First-principles data

Sr2ScGaTe5 in Cmc21 / r2SCAN+rVV10 / average Bader volume per Sr atom: 20.5 Å³ / average Bader volume per Sc atom: 12.1 Å³ / average Bader volume per Ga atom: 17.3 Å³ / average Bader volume per Te atom: 43.2 Å³